Simulation summary

We ran optB86b-vdW on AgNi2Si [I4/mcm] and found that its volume of the unit cell is 204.6 Å³ and its number of formula units Z is 4.

We ran r2SCAN meta-GGA on Cd5STe4 [I-4] and found that its cell volume V is 660.1 Å³ and its number of formula units Z is 2.

When O5TiW [Amm2] is calculated with DFT (PBEsol), the unit cell volume (14 atoms) is 181.1 Å³.

We ran r2SCAN meta-GGA on Sc3SiN2 [P63/mmc] and found that its cell volume V (12 atoms) is 165.5 Å³.

We ran DFT (PBEsol) on half-Heusler AuPbY and found that its cell volume (12 atoms) is 305.6 Å³.

We ran r2SCAN meta-GGA on AsMoNi [Pnma] and found that its cell volume (Z = 4) is 161.5 Å³.

We ran PET-MAD-S 1.6 (machine-learned potential) on Ag4In5Sn3 [Cm] and found that its conventional cell volume (24 atoms) is 549.1 Å³.

When LaPd6Si3 [Pnma] is calculated with r2SCAN meta-GGA, the conventional cell volume (Z = 4) is 656.4 Å³ and the volume per atom is 16.41 Å³.